First-principles data

Q: What does HSE06 give for MgHfPtZn [P4$_{2}$/mmc, No. 131] (remark: doubtful: it includes the strain energy of another functional's geometry)?
A: The energy relative to the F-43m order is 37.09 meV/atom.